Simulation summary

According to r²SCAN, Mg2 O7 Ta2 (P1̄) has an elastic tensor component C45 of -22.0 GPa, an elastic tensor component C46 of 13.8 GPa and an elastic tensor component C56 of -7.7 GPa. At the PBEsol level, MnNiSn (Cmcm) shows a formation enthalpy of -0.09 eV per atom. According to r²SCAN, Rh1 Te2 Zr6 (P6̄2m) has an ε2 at 3 eV excluding the intraband (Drude) term of 14 and an ε2 at 5 eV excluding the intraband (Drude) term of 8.1. At the r²SCAN level, the As 3d XPS peak of Ag2 As2 Pd3 (C2/m) (reference: arsenic, in space group 166) shows a binding energy EB (EF = 0) of 41.00 eV, a BE shift of -0.70 eV, an initial-state contribution to the binding energy shift of -0.28 eV and a screening contribution to ΔEB of -0.42 eV. According to r²SCAN, Mg3 Pd2 Pt1 Sc3 (P6̄2m) has an elastic tensor component C11 of 118 GPa, an elastic tensor component C12 of 78.3 GPa, an elastic tensor component C13 of 78.6 GPa, an elastic tensor component C33 of 111 GPa and an elastic tensor component C44 of 30.9 GPa. At the r²SCAN with HSE06 band edges level, the V_Te defect in Bi2 O6 Te1 (P2₁/c) shows a number of unpaired electrons in the -3 charge state of 1 and a number of unpaired electrons in the -6 charge state of 0.00. According to EAM (force field), Ti2Ag (I4/mmm) (+2% uniaxial strain along [100]) (remark: without LO-TO splitting) has a highest-frequency Γ mode without LO–TO splitting of 242 cm^-1. At the r²SCAN+rVV10 shifted to the HSE06 gap level, Mg2GeTe4 (Pnma) shows a n(0) of 2.89, an optical dielectric constant of 8.38, a refractive index at a wavelength of 589 nm of 3.44, a long-wavelength birefringence of 0.233, a birefringence at 589 nm of 0.619 and an absorption threshold for vertical transitions at α = 1 μm⁻¹ of 1.73 eV.